formula; space group; functional; result
Cu4NiSi2S7; P1; r2SCAN; "average phonon wavenumber 243 cm⁻¹; θ_D (from mean phonon frequency) 466 K; largest gap in the vibrational density of states (VDOS) 46 cm⁻¹; zero-point energy 45.1 meV/atom; isochoric specific heat capacity (298 K) 0.513 J g⁻¹ K⁻¹"
NiIr2F9; P321; r2SCAN+U; "average phonon wavenumber 293 cm⁻¹; θ_D (from mean phonon frequency) 561 K; largest gap in the vibrational density of states (VDOS) 123 cm⁻¹; zero-point energy 54.4 meV/atom; isochoric specific heat capacity (298 K) 0.402 J g⁻¹ K⁻¹"
NaZr2(AsO4)3; R-3c; r2SCAN; "first moment of the normalized sodium partial phonon density of states 142 cm⁻¹; first moment of the normalized zirconium partial phonon density of states 231 cm⁻¹; first moment of the normalized arsenic partial phonon density of states 344 cm⁻¹; first moment of the normalized oxygen partial phonon density of states 449 cm⁻¹"
BaBOF3; P2_1/c; r2SCAN; "first moment of the normalized barium partial phonon density of states 100 cm⁻¹; first moment of the normalized boron partial phonon density of states 870 cm⁻¹; first moment of the normalized oxygen partial phonon density of states 592 cm⁻¹; first moment of the normalized fluorine partial phonon density of states 305 cm⁻¹"
CHKN4O; P2_1/c; r2SCAN+rVV10; "first moment of the normalized potassium partial phonon density of states 127 cm⁻¹; first moment of the normalized carbon partial phonon density of states 967 cm⁻¹; first moment of the normalized oxygen partial phonon density of states 477 cm⁻¹; first moment of the normalized nitrogen partial phonon density of states 715 cm⁻¹; first moment of the normalized hydrogen partial phonon density of states 1666 cm⁻¹"
Ca2GaGeN; P2_1/m; r2SCAN; "first moment of the normalized calcium partial phonon density of states 182 cm⁻¹; first moment of the normalized gallium partial phonon density of states 185 cm⁻¹; first moment of the normalized germanium partial phonon density of states 150 cm⁻¹; first moment of the normalized nitrogen partial phonon density of states 393 cm⁻¹"
AgScCr2O8·2H2O; P-1; r2SCAN; "first moment of the normalized silver partial phonon density of states 78 cm⁻¹; first moment of the normalized scandium partial phonon density of states 262 cm⁻¹; first moment of the normalized chromium partial phonon density of states 439 cm⁻¹; first moment of the normalized oxygen partial phonon density of states 420 cm⁻¹; first moment of the normalized hydrogen partial phonon density of states 1608 cm⁻¹"
Zn2NI; Pnma; r2SCAN; "first moment of the normalized zinc partial phonon density of states 150 cm⁻¹; first moment of the normalized nitrogen partial phonon density of states 571 cm⁻¹; first moment of the normalized iodine partial phonon density of states 76 cm⁻¹"
Ba2YInS5; Cmc2_1; r2SCAN+rVV10; "first moment of the normalized barium partial phonon density of states 91 cm⁻¹; first moment of the normalized yttrium partial phonon density of states 147 cm⁻¹; first moment of the normalized indium partial phonon density of states 121 cm⁻¹; first moment of the normalized sulfur partial phonon density of states 219 cm⁻¹"
K3NbS4; Pnma; r2SCAN+rVV10; "first moment of the normalized potassium partial phonon density of states 106 cm⁻¹; first moment of the normalized niobium partial phonon density of states 223 cm⁻¹; first moment of the normalized sulfur partial phonon density of states 209 cm⁻¹"
MnFe3Te4; Cm; r2SCAN; "average phonon wavenumber 134 cm⁻¹; θ_D (from mean phonon frequency) 257 K; largest gap in the vibrational density of states (VDOS) 30 cm⁻¹; zero-point energy 24.9 meV/atom; isochoric specific heat capacity (298 K) 0.261 J g⁻¹ K⁻¹"
Zr2Ni2AlSb; I-42d; r2SCAN; "first moment of the normalized zirconium partial phonon density of states 178 cm⁻¹; first moment of the normalized nickel partial phonon density of states 200 cm⁻¹; first moment of the normalized aluminum partial phonon density of states 283 cm⁻¹; first moment of the normalized antimony partial phonon density of states 152 cm⁻¹"